[BEEF-vdW] Cd4OSe3 (Pmn21): unit cell volume = 426.7 Å³, number of atoms in the cell = 16
[DFT-r2SCAN] Al2NP (R-3m): unit cell volume (hexagonal axes, 12 atoms) = 142.0 Å³
[DFT-PBE] CsCl-type RuAl: unit cell volume (Z = 1) = 27.10 Å³
[r²SCAN+D3(BJ)-ATM] post-perovskite CaPtO3: unit cell volume = 226.8 Å³, number of atoms in the cell = 20